HSE06 + SOC run on Sn5SeS4 [C2/m], electrons finished: highest power factor over relaxation time (300 K) = 20 ×10¹⁰ W/(m K² s), highest power factor over relaxation time (600 K) = 38 ×10¹⁰ W/(m K² s), highest power factor over relaxation time (900 K) = 59 ×10¹⁰ W/(m K² s)
r²SCAN run on Rb2Cr2O7 [P21/c] finished: distance to the next valence band = 0.00 eV
LDA run on CdAgNaGeSe₄ [I4̄] finished: mean electron mass = 0.10 m_e
r²SCAN run on KH3P2O6 [P21/c] finished: mean Bader basin volume (K) = 21.5 Å³, mean Bader basin volume (H) = 1.2 Å³, mean Bader basin volume (P) = 5.6 Å³, mean Bader basin volume (O) = 18.8 Å³
r2SCAN+rVV10 run on SnRbS₃ [P1̄] finished: energy above hull = 9 meV/atom, cohesive energy = 3.54 eV/atom, density = 3.56 g/cm³, formation energy with spin-orbit coupling = -0.837 eV/atom
r²SCAN run on Al₄MnBa [Pmma] finished: shear modulus = 37.5 GPa, Young's modulus = 89.4 GPa, Poisson ratio = 0.19, density = 3.82 g/cm³, hydrostatic bulk modulus = 46.9 GPa, universal anisotropy index = 0.44
r2SCAN with HSE06 band edges run on Ba2Si5N8 [Pmn21], N on Si's site, site 2a at 0 0.95 0.69, in the growth that favours it most (remark: further charges may be stable) finished: formation energy with Fermi level in mid gap = 8.36 eV
HSE run on ZrNiF₆ [R3̄] finished: sizes of the largest moments within atomic spheres (Ni) = 1.78 μB
r2SCAN+U+rVV10 run on Cr₂MgF₁₂ [P1̄] finished: elastic constant (C45) = -1.9 GPa, elastic constant (C46) = -0.9 GPa, elastic constant (C56) = -1.6 GPa
HSE06 + SOC run on W₃Se₂S₄ [P3m1] finished: undoped conductivity over relaxation time (a, 600 K) = 0.00039 ×10¹⁸ per Ω m s, undoped conductivity over relaxation time (a, 900 K) = 0.018 ×10¹⁸ per Ω m s
r²SCAN run on Y₁₀Ge₃Te₃ [P6̄2m] finished: net moment = 0.19 μB/atom
r²SCAN run on Ir₂Sr₂Si [C2/c] finished: mean interband ε2 from 800 to 2500 nm = 22